formula & symmetry & theory & remark & result \\
\hline
WNb5 & C2/m & SG4 & - & unit cell volume 205.6 Å³; number of formula units Z 2 \\
TaWGe$_{2}$Si$_{2}$ & No. 65 & MS-PBEl & - & unit cell volume 176.2 Å³; number of atoms in the cell 12 \\
orthorhombic PdSe2 & Pbca & BLYP & it relaxed far from the starting structure & cell volume (12 atoms) 617.6 Å³ \\
HfTiCu$_{3}$ & No. 129 & r2SCAN & - & unit cell volume 145.6 Å³; number of formula units Z 2; volume per atom 14.56 Å³ \\
KAuGa$_{2}$Te$_{4}$ & No. 82 & r2SCAN & - & unit-cell volume (16 atoms) 529.7 Å³ \\
Os$_{2}$O$_{2}$Br$_{3}$Cl & No. 5 & rev-vdW-DF2 & - & unit cell volume (16 atoms) 326.7 Å³ \\
palladium dioxide (PdO$_{2}$) & No. 164 & r2SCAN & - & unit cell volume 35.40 Å³; number of atoms in the cell 3 \\
InGaN$_{2}$ & No. 115 & PET-OMat-S (machine-learned potential) & - & unit cell volume 55.25 Å³; number of formula units Z 1 \\
Ni$_{4}$TiGe$_{3}$ & No. 229 & optB86b-vdW & - & unit-cell volume (Z = 2) 203.1 Å³; volume per atom 12.69 Å³ \\
Sr2CuTeO6 & I4/m & PBE & - & unit cell volume 261.9 Å³; number of formula units Z 2; volume per atom 13.10 Å³ \\
CeAl$_{31}$N$_{32}$ & No. 215 & r2SCAN & - & unit cell volume (64 atoms) 684.2 Å³ \\
MoOs$_{2}$Al & No. 225 & r²SCAN+rVV10 & - & unit cell volume 227.1 Å³; number of atoms in the cell 16 \\
BaSrPt$_{2}$Ge$_{6}$ & No. 38 & MS-PBEl & - & unit-cell volume 420.4 Å³; number of formula units Z 2; volume per atom 21.02 Å³ \\
MgCdZn$_{5}$Se$_{7}$ & No. 160 & PBEsol & - & cell volume (hexagonal axes, 42 atoms) 992.6 Å³ \\
MnW$_{2}$Si & No. 225 & MACE-MPA-0 (machine-learned potential) & not the ground state & cell volume V 219.4 Å³; number of atoms in the cell 16 \\
Pd4Au3Bi & I4/mmm & r2SCAN & - & cell volume V 274.6 Å³; number of formula units Z 2; volume per atom 17.16 Å³ \\
NbWSe4 & Pm & GFN1-xTB (tight binding) & - & unit-cell volume 107.4 Å³; number of formula units Z 1 \\
K2CaZrS4 & P2/m & vdW-DF2 & - & unit-cell volume 210.4 Å³; number of formula units Z 1 \\
Sr$_{2}$CoMnSi$_{2}$O$_{10}$ & No. 4 & r2SCAN & - & unit cell volume 371.2 Å³; number of formula units Z 2 \\
TiO2(B) & C2/m & MACE-MPA-0 (machine-learned potential) & - & unit cell volume 295.3 Å³; number of atoms in the cell 24 \\
WMoS$_{4}$ & No. 187 & rVV10 & - & volume of the unit cell (6 atoms) 111.4 Å³; volume per atom 18.57 Å³ \\
ZnSb2O6 & C2/m & PBEsol & - & volume of the unit cell 220.5 Å³; number of formula units Z 2 \\
In$_{3}$Te$_{2}$ & No. 166 & PET-MAD-S 1.6 (machine-learned potential) & - & cell volume V (hexagonal axes, Z = 3) 460.4 Å³ \\
BiCuP$_{2}$Se$_{6}$ & No. 163 & r²SCAN+rVV10 & - & cell volume V (Z = 2) 492.8 Å³; volume per atom 24.64 Å³ \\